Computed values

At the DFT (PBE) level, Na2O6TiW (space group R3) shows a volume of the unit cell (hexagonal axes) of 349.5 Å³ and a number of atoms in the cell of 30.

According to r2SCAN meta-GGA, GaPt5 (space group P-62m) has a volume of the unit cell (Z = 1) of 90.90 Å³.

At the PET-OMAD-S (machine-learned potential) level, Mo3NbW2 (space group Amm2) shows a volume of the unit cell (Z = 2) of 189.4 Å³ and a volume per atom of 15.79 Å³.

At the r2SCAN meta-GGA level, In6N2P3Sb (space group Pm) shows a volume of the unit cell (12 atoms) of 277.7 Å³ and a volume per atom of 23.14 Å³.

According to DFT (PBEsol), Bi3Ga2In (space group P3m1) has a volume of the unit cell (Z = 1) of 202.7 Å³ and a volume per atom of 33.78 Å³.

According to HISS+SOC, AgAl4Ni2Ru (space group P4/mmm) has a volume of the unit cell of 104.0 Å³, a number of formula units Z of 1 and a volume per atom of 13.00 Å³.

At the PBE+D3 level, rock-salt LaSe (space group Fm-3m) shows a volume of the unit cell of 219.7 Å³, a number of atoms in the cell of 8 and a volume per atom of 27.46 Å³.

According to PET-OMat-S (machine-learned potential), Mg5S2Se2Te (space group I-4m2) has a volume of the unit cell of 533.4 Å³, a number of atoms in the cell of 20 and a volume per atom of 26.67 Å³.